At the r2SCAN with spin–orbit coupling level, holes in the valence band of VSc₃O₇ (space group C222₁, #20) shows a thermopower S with 1e+18 carriers/cm³ at 900 K of 777 μV/K, a thermopower S with 1e+19 carriers/cm³ at 900 K of 579 μV/K, a thermopower S with 1e+20 carriers/cm³ at 900 K of 383 μV/K and a thermopower S with 1e+21 carriers/cm³ at 900 K of 201 μV/K.
At the r2SCAN with spin–orbit coupling level, holes in the valence band of CuAg₂SbS₄ (space group I4̄2m, #121) (remark: The undoped crystal's own electrons and holes change the coefficient by 10 μV/K or more up to 10¹⁹ per cm³ at 300 K, up to 10²⁰ at 600 K and up to 10²⁰ at 900 K, and the second set's often at heavier doping and lower temperature too. Those values, of which some even have their sign reversed, hang on the gap, and on giving electrons and holes the same relaxation time. r2SCAN usually makes a gap too narrow. HSE06 gives these bands a gap of 0.68 eV) shows a thermopower S with 1e+18 carriers/cm³ at 900 K of -59 μV/K, a thermopower S with 1e+19 carriers/cm³ at 900 K of -41 μV/K, a thermopower S with 1e+20 carriers/cm³ at 900 K of 131 μV/K and a thermopower S with 1e+21 carriers/cm³ at 900 K of 171 μV/K.